compound & symmetry & theory & remark & result \\
\hline
8H-zinc sulphide & P6₃mc, no. 186 & SevenNet-0 (machine-learned potential) & - & volume of the unit cell (16 atoms) 324.0 Å³ \\
Cl (chlorine) & Pbca, no. 61 & rVV10 & doubtful: it relaxed to a cell whose proportions differ from the given one's by over 8% & volume of the unit cell 420.4 Å³; number of atoms in the cell 16 \\
Fe2NbSb & P3m1 & r²SCAN+rVV10 & - & volume of the unit cell (Z = 5) 312.2 Å³ \\
Ag₃Au & Pmmn, no. 59 & r²SCAN & - & volume of the unit cell 139.0 Å³; number of formula units Z 2 \\
Ag₂CuSn & P3m1, no. 156 & GGA-PBEsol & - & volume of the unit cell 69.99 Å³; number of atoms in the cell 4 \\
Mo₃RuIrPt & Amm2, no. 38 & PET-OMat-S (machine-learned potential) & - & volume of the unit cell 361.3 Å³; number of atoms in the cell 24 \\
Ga₂YN₃ & I-4m2, no. 119 & PET-OMAD-S (machine-learned potential) & - & volume of the unit cell 160.1 Å³; number of formula units Z 2; volume per atom 13.34 Å³ \\
Sr₂PdH₄ & I4/mmm, no. 139 & r²SCAN & - & volume of the unit cell 209.4 Å³; number of atoms in the cell 14 \\
TiSi2-type titanium digermanide & - & r²SCAN+rVV10 & - & volume of the unit cell 376.1 Å³; number of atoms in the cell 24 \\
KIBr₂ & R-3m, no. 166 & GGA-PBEsol & - & volume of the unit cell (hexagonal axes, 12 atoms) 420.3 Å³ \\
K3O4Br & I4/mmm & HSEsol & - & volume of the unit cell (Z = 2) 349.3 Å³ \\
ZnAl & R-3m, no. 166 & MACE-MPA-0 (machine-learned potential) & - & volume of the unit cell (hexagonal axes, 12 atoms) 191.3 Å³; volume per atom 15.94 Å³ \\
GaAl₂NP₂ & P3m1, no. 156 & r²SCAN+rVV10 & - & volume of the unit cell 100.9 Å³; number of formula units Z 1; volume per atom 16.81 Å³ \\
SiGe & P6₃/mmc, no. 194 & PW91 & - & volume of the unit cell (4 atoms) 75.16 Å³; volume per atom 18.79 Å³ \\
Ga₈P₃As₅ & P2, no. 3 & r²SCAN & - & volume of the unit cell 348.1 Å³; number of formula units Z 1; volume per atom 21.75 Å³ \\
CuIn₂Sn₂ & Fmm2, no. 42 & PET-OMAD-S (machine-learned potential) & - & volume of the unit cell (Z = 4) 450.9 Å³ \\